With PBEsol+DMFT, we obtain for orthorhombic Co₂Ge₂PdPt (space group Amm2) (at 1.5 GPa) an electronic heat capacity coefficient γ of 31.032 mJ/(mol K²).

With PBEsol+DMFT, we obtain for tetragonal CaCo₂P₂ (space group I4/mmm) an electronic heat capacity coefficient γ of 24.795 mJ/(mol K²).

Calculations on the (100) surface of TiVAs (space group P4/nmm) (10.6 Å film) with PBEsol+DMFT yield an electronic heat capacity coefficient γ of 6.984 mJ/(mol K²).

Calculations on monoclinic CoN₂ (space group P2₁/c) (on the lattice of IrN2) with PBEsol+DMFT yield an electronic heat capacity coefficient γ of 13.572 mJ/(mol K²).

Calculations on rhombohedral RhW₄ (space group R3̄m) with PBEsol+DMFT yield an electronic heat capacity coefficient γ of 14.725 mJ/(mol K²).

Calculations on alpha-NiS (space group P6₃/mmc) with PBEsol+DMFT yield an electronic heat capacity coefficient γ of 4.010 mJ/(mol K²). In the lab, it shows a Sommerfeld coefficient of 7.12 mJ/(mol K²) (nickel arsenide structure, metallic phase stabilised by non-stoichiometry).

Calculations on rhombohedral CoGa (space group R3̄m) with PBEsol+DMFT yield an electronic heat capacity coefficient γ of 3.750 mJ/(mol K²).

Calculations on rhombohedral Hf₃Te₈V (space group R3̄m) with PBEsol+DMFT yield an electronic heat capacity coefficient γ of 46.25 mJ/(mol K²).

Calculations on hexagonal AlCo₃Sc₂ (space group P6₃/mmc) (on the lattice of Sc2Co3In) with PBEsol+DMFT yield an electronic heat capacity coefficient γ of 43.368 mJ/(mol K²).

Calculations on rhombohedral CTi₃ (space group R3̄c) with PBEsol+DMFT yield an electronic heat capacity coefficient γ of 7.608 mJ/(mol K²).

Calculations on NiIn4 (space group Im-3m) with PBEsol+DMFT yield an electronic heat capacity coefficient γ of 6.375 mJ/(mol K²).

Calculations on orthorhombic AgAl₂Co₆ (space group Fmmm) with PBEsol+DMFT yield an electronic heat capacity coefficient γ of 122.40 mJ/(mol K²).

Calculations on tetragonal CaORh (space group P4₂/mmc) with PBEsol+DMFT yield an electronic heat capacity coefficient γ of 12.498 mJ/(mol K²).

With PBEsol+DMFT, we obtain for tetragonal CoHf₅Mn₄ (space group P4/mmm) (on the lattice of Ti5Mn4Co) an electronic heat capacity coefficient γ of 21.52 mJ/(mol K²).

With PBEsol+DMFT, we obtain for orthorhombic B₄CrV (space group Pmmm) an electronic heat capacity coefficient γ of 17.568 mJ/(mol K²).

Calculations on VFeCoGa (space group P4/nmm) with PBEsol+DMFT yield an electronic heat capacity coefficient γ of 19.464 mJ/(mol K²).

With PBEsol+DMFT, we obtain for orthorhombic Cu₂MoPd₅ (space group Fmmm) an electronic heat capacity coefficient γ of 21.456 mJ/(mol K²).

With PBEsol+DMFT, we obtain for a (101̄0) slab of hexagonal Ag₂S₆TeV₃ (space group P6̄2m) (4.7 Å film) an electronic heat capacity coefficient γ of 26.71 mJ/(mol K²).

With PBEsol+DMFT, we obtain for trigonal CoCu₂ (space group P3̄m1) an electronic heat capacity coefficient γ of 25.401 mJ/(mol K²).

With PBEsol+DMFT, we obtain for the (001) surface of Fe3Si4 (space group C2/m) (4.4 Å film) an electronic heat capacity coefficient γ of 65.247 mJ/(mol K²).

Calculations on the (010) surface of FeAuSb4 (space group P21/c) (9.6 Å film) with PBEsol+DMFT yield an electronic heat capacity coefficient γ of 7.092 mJ/(mol K²).

With PBEsol+DMFT, we obtain for Hf2VSe4Te2 (space group P3m1) (remark: doubtful: the k-mesh, or the interpolation on it, may be too coarse) an electronic heat capacity coefficient γ of 44.118 mJ/(mol K²).

Calculations on hexagonal Au₂Ni₇ (space group P6̄2m) with PBEsol+DMFT yield an electronic heat capacity coefficient γ of 225.99 mJ/(mol K²).

With PBEsol+DMFT, we obtain for orthorhombic LiMoOP (space group Pmma) (+2.4% biaxial strain in the (100) plane, other dimensions held) an electronic heat capacity coefficient γ of 11.764 mJ/(mol K²).

Calculations on trigonal MoN₆W₅ (space group P3m1) (-2% biaxial strain in the (0001) plane) with PBEsol+DMFT yield an electronic heat capacity coefficient γ of 18.96 mJ/(mol K²).

Calculations on tetragonal LiTi (space group P4/nmm) with PBEsol+DMFT yield an electronic heat capacity coefficient γ of 5.330 mJ/(mol K²).

Calculations on hcp Ti with PBEsol+DMFT yield an electronic heat capacity coefficient γ of 2.717 mJ/(mol K²). As measured, it has a Sommerfeld coefficient of 3.34 mJ/(mol K²) (low-temperature calorimetry).

With PBEsol+DMFT, we obtain for orthorhombic AlCo₆Sn₅ (space group Cmmm) (on the lattice of Co6Ga5Al) an electronic heat capacity coefficient γ of 31.54 mJ/(mol K²).

Calculations on tetragonal NbRh₂Ti₅ (space group P4̄m2) with PBEsol+DMFT yield an electronic heat capacity coefficient γ of 31.488 mJ/(mol K²).

With PBEsol+DMFT, we obtain for orthorhombic TeTi₂ (space group Cmcm) an electronic heat capacity coefficient γ of 5.625 mJ/(mol K²).

Calculations on L12 Pd₃Ti (+2% biaxial strain in the (001) plane) with PBEsol+DMFT yield an electronic heat capacity coefficient γ of 4.080 mJ/(mol K²).

Calculations on a (100) slab of tetragonal Ga₂Hf₂Ti (space group P4/mbm) (6.9 Å film) with PBEsol+DMFT yield an electronic heat capacity coefficient γ of 27.445 mJ/(mol K²).